First-principles data

With r²SCAN+D4, we obtain for ZrTe3O8 (#206) a conventional cell volume of 1437 Å³ and a number of atoms in the cell of 96. Calculations on Mo5WNb6 (#71) with r²SCAN yield a conventional cell volume of 401.0 Å³, a number of atoms in the cell of 24 and a volume per atom of 16.71 Å³. Calculations on AlB2-type NbB2 (P6/mmm) with r²SCAN yield a conventional cell volume of 27.69 Å³ and a number of formula units Z of 1. Calculations on Rb2ZrO3 (rubidium metazirconate) (#36) with r²SCAN yield a conventional cell volume (Z = 4) of 469.7 Å³ and a volume per atom of 19.57 Å³.